Computed values

Formula & Space group & System & measured & Theory & Remark & Result \\
\hline
Cs3Pu2S6Zr & C2/m & - & - & r2SCAN+rVV10 & - & magnetization M 0.0 μB/atom \\
Cu2SeSiTe2 & Cmc21 & 300 K & - & r²SCAN & - & heat-carrier mean free path (median) 120 nm; median speed of heat-carrying phonons 2.0 km/s; τ_median of heat-conducting phonons 53 ps \\
zinc oxide & - & 300 K & thermal conductivity = 0.54 W/(cm K) (wurtzite, approximate value) & r²SCAN & - & κ_L 49 W/m·K; k_L (no isotope scattering) 54 W/m·K; lattice thermal conductivity including grain-boundary scattering (100 nm grains) 22 W/m·K; thermal diffusivity due to phonons 17 mm²/s; C_V/V 2.81 MJ/(m³ K); anharmonic linewidth/frequency (heat-capacity-weighted, %) 0.77 \\
Al6La2Pd & P-3m1 & - & - & optB88-vdW & - & V/N 21 Å^3/atom \\
LiTaRuSi & F-43m & (110) surface, 19.1 Å film & - & r2SCAN-L & - & workfunction 3.6 eV \\
AlIn3N6Sc2 & P3m1 & - & - & PBEsol & - & K_0 201 GPa \\
NaLi2TcO4 & I-42m & - & - & r2SCAN shifted to the HSE06 gap & - & n_∞ 1.92; high-frequency dielectric constant 3.67; refractive index n (λ = 589 nm) 1.98; optical anisotropy Δn in the long-wavelength limit 0.011; 589 nm birefringence 0.008; Abbe number 15 \\
Cu2MgSnTe4 & I-42m & tellurium-site fluorine (F_{Te}) & - & r2SCAN+rVV10 with HSE06 band edges & further charges may be stable & transition level ε(+/−) measured from the VBM 0.34 eV; transition level ε(+/−) measured down from the CBM 0.59 eV \\